## diopside (CaMgSi2O6), self-trapped electron polaron
r2SCAN meta-GGA results
remark: no self-trapped carrier was found
trapping energy E_trap: 0.00 eV

## C6H11NO5 [P1], under uniaxial strain of +0.5% in the [010] direction
HSE06+D3(BJ) results
calculated band gap: 6.6 eV